Calculations on CdHgTeSe (space group R3m, #160) with DFT (PBEsol) yield a unit-cell volume (hexagonal axes) of 378.6 Å³ and a number of formula units Z of 3.
With PET-OMat (a learned potential that was trained on PBE), at its own relaxed structure and not DFT's, we obtain for NbRh<sub>3</sub> (space group Pm-3m, #221) a volume of the unit cell (4 atoms) of 59.24 Å³.
Calculations on Al<sub>3</sub>GaAs<sub>2</sub>Sb<sub>2</sub> (space group Pmm2, #25) with DFT (PBEsol) yield a unit cell volume of 207.2 Å³, a number of atoms in the cell of 8 and a volume per atom of 25.90 Å³.
With PET-OMat-S (machine-learned potential), we obtain for LaCoSi<sub>2</sub> (space group Cmcm, #63) a cell volume (Z = 4) of 287.8 Å³.
With rVV10, we obtain for GaSnSe<sub>3</sub> (space group P-31m, #162) a volume of the unit cell (10 atoms) of 270.6 Å³.
With r2SCAN meta-GGA, we obtain for 1:2 ordered perovskite barium zinc tantalum oxide a unit-cell volume (15 atoms) of 206.8 Å³.
With r2SCAN meta-GGA, we obtain for CaMgPd6 (space group P4/mmm) a unit cell volume of 129.1 Å³ and a number of formula units Z of 1.
Calculations on In (indium metal) (space group I4<sub>1</sub>/amd, #141) with DFT-LDA yield a conventional cell volume of 102.1 Å³ and a number of atoms in the cell of 4.